crystal, symmetry, method, T_vis of a 10 nm film [%], width of the hyperbolic frequency range [eV], "mean ε2 over 800–2500 nm (interband only, no Drude term)"
La2ScS3, P-3m1, r²SCAN, 77, 0.00, 8.0
Ba2IrZnN, "P4/mmm, no. 123", r²SCAN+rVV10, 45, 0.00, 24
BaLaI4, C2/c, r²SCAN+rVV10, 89, 0.65, 1.2
C16H8Br6IS12, "P-1, no. 2", r²SCAN+rVV10, 89, 0.17, 1.4
BaSr2Al2Sn2, "Immm, no. 71", r²SCAN, 27, 0.27, 7.9
Tl3(SeO4)2, R-3m, r²SCAN+rVV10, 91, 0.52, 0.02
SrMgN, "Cmcm, no. 63", r²SCAN+rVV10, 80, 0.85, 4.6
C20H20AsF6O4S8, "P-1, no. 2", r²SCAN+rVV10, 95, 0.40, 0.80